DFT results

formula	space group	theory	result
Sc3Co	Pnma	DFT-r2SCAN	conventional cell volume (16 atoms) 322.2 Å³; volume per atom 20.14 Å³
ScIrMo2O8	C2/m	r2SCAN+U	volume of the unit cell 271.4 Å³; number of atoms in the cell 24
ScInGaAlO6	R3	MS0	volume of the conventional unit cell (hexagonal axes, Z = 3) 312.7 Å³
Cr<sub>2</sub>O<sub>4</sub>Si	Fddd	DFT-r2SCAN	cell volume 610.4 Å³; number of atoms in the cell 56; volume per atom 10.90 Å³
AlIrLiTa	F-43m	vdW-DF-cx	conventional cell volume 231.0 Å³; number of atoms in the cell 16
HgSeSn<sub>4</sub>Te<sub>4</sub>	I4mm	DFT-PBEsol	cell volume 587.7 Å³; number of atoms in the cell 20
In<sub>4</sub>PS<sub>4</sub>Sb<sub>3</sub>	Cm	DFT-PBEsol	unit cell volume 607.3 Å³; number of atoms in the cell 24
AsPrTe	Pnma	r2SCAN+rVV10	cell volume V (Z = 4) 330.8 Å³
AlO<sub>4</sub>Ta	P-4m2	DFT-PBEsol	conventional cell volume 58.50 Å³; number of formula units Z 1
Hf5RuRh4	P4/mmm	PET-MAD-S 1.6 (machine-learned potential)	conventional cell volume (Z = 1) 172.8 Å³
CoIr<sub>3</sub>Sb<sub>4</sub>Zr<sub>4</sub>	P-43m	LAK	unit cell volume (Z = 1) 253.9 Å³
KSScTe	Pmm2	revPBE	unit cell volume (Z = 1) 152.2 Å³
Au<sub>2</sub>CdLaZn	F222	DFT-r2SCAN	volume of the conventional unit cell 443.9 Å³; number of atoms in the cell 20
LaRbSTe	R3m	PET-MAD-S 1.6 (machine-learned potential)	unit-cell volume (hexagonal axes, 12 atoms) 424.6 Å³
Cu<sub>6</sub>GaGe	P4/mmm	DFT-r2SCAN	unit cell volume 98.00 Å³; number of formula units Z 1
CuGaHg<sub>2</sub>Se<sub>4</sub>	I-4	SevenNet-0 (machine-learned potential)	unit cell volume (Z = 2) 422.6 Å³
MgSiO3	Pbcn	DFT (LDA)	volume of the conventional unit cell 418.2 Å³; number of formula units Z 8
MgO<sub>2</sub>Zn	Pmm2	PET-OMAD-S (machine-learned potential)	unit cell volume 114.5 Å³; number of formula units Z 3
CTlZr<sub>2</sub>	P6<sub>3</sub>/mmc	DFT-r2SCAN	cell volume V 148.4 Å³; number of atoms in the cell 8
K<sub>2</sub>Pt<sub>3</sub>Se<sub>6</sub>Sn	R-3m	r2SCAN+rVV10	unit-cell volume (hexagonal axes, Z = 3) 923.0 Å³; volume per atom 25.64 Å³
Ag<sub>5</sub>Al<sub>4</sub>Zn<sub>2</sub>	C2/m	DFT-r2SCAN	volume of the unit cell 363.9 Å³; number of formula units Z 2
MgO<sub>12</sub>V<sub>5</sub>	C2	MACE-MPA-0 (machine-learned potential)	volume of the conventional unit cell (36 atoms) 514.5 Å³
Hf2ZrTiO8	C2/m	DFT-PBEsol	conventional cell volume 246.8 Å³; number of formula units Z 2; volume per atom 10.28 Å³
Ba<sub>2</sub>Pd<sub>3</sub>Sb<sub>4</sub>Y	P-4m2	r2SCAN+rVV10	cell volume 262.6 Å³; number of formula units Z 1
AgCa<sub>2</sub>Te<sub>4</sub>Y	P2/m	r2SCAN+rVV10	unit cell volume (Z = 1) 242.7 Å³
Ge<sub>3</sub>LaPt	I4mm	DFT-r2SCAN	conventional cell volume (Z = 2) 203.0 Å³
CuGeSb	P2<sub>1</sub>3	MACE-MPA-0 (machine-learned potential)	cell volume (12 atoms) 243.4 Å³
Se<sub>2</sub>W	P4<sub>2</sub>/mnm	OFR2	cell volume (Z = 2) 126.5 Å³; volume per atom 21.09 Å³
Ni3Ga4	Ia-3d	DFT-r2SCAN	cell volume V (Z = 16) 1458 Å³
Ge<sub>4</sub>Hf<sub>4</sub>NbV	P4/m	PET-OMat-S (machine-learned potential)	unit-cell volume 178.5 Å³; number of formula units Z 1
NiGa2Se4	P-3m1	r2SCAN+rVV10	volume of the unit cell (Z = 1) 157.6 Å³
MoN<sub>2</sub>W	P-3m1	PET-OMAD-S (machine-learned potential)	conventional cell volume 39.54 Å³; number of formula units Z 1